{"formula": "C6I2N4Te2", "sg": "P2_1/c", "case": "at 6 GPa", "xc": "r²SCAN+D3(BJ)", "volume [Å³/atom]": 14.3}